| Compound | Method | Result |
|---|---|---|
| I4/mcm Ta2B(101) deposited on I41md NbAs(001), lattice match 3 | r²SCAN+rVV10 | shortest distance across 2.19 Å |
| Fm-3m VN(100) deposited on F-43m BeTe(100) | r²SCAN+rVV10 | shortest distance across 1.61 Å; interface dipole -1.62 eV |
| P-4m2 Si3Ge(110) [diamond structure (100)] deposited on P42/nmc ZrO2(001) | r²SCAN+rVV10 | shortest distance across 1.74 Å; interface dipole 0.64 eV |
| P63/mmc Sm(0001) on P-31m CdAs2O6(10-11) | r²SCAN+rVV10 | shortest distance across 2.15 Å; interface dipole -1.59 eV |
| Cmcm Hf3AlN(010) deposited on Fm-3m KCl(100) | r²SCAN+rVV10 | shortest distance across 2.82 Å; interface dipole 3.16 eV |
| Pnnm CuSe2(101) deposited on Pca21 PtGeSe(010) | r²SCAN+rVV10 | shortest distance across 2.51 Å; interface dipole -0.37 eV |
| C2/m Ni3Sn4(100) deposited on P4/nmm HfSiS(001) | r²SCAN+rVV10 | shortest distance across 2.08 Å |
| P-4m2 Si3Ge(110) [diamond structure (100)] deposited on Fm-3m CdO(100) | r²SCAN+rVV10 | shortest distance across 1.67 Å |